Calculated properties

We ran r2SCAN on a WTiO4(110) slab [I41md] (4.7 Å thick layer) and found that its surface energy σ is 1.26 J/m^2. When half-Heusler HfIrBi [F-43m] is calculated with PBEsol, the formation enthalpy is -0.59 eV atom⁻¹.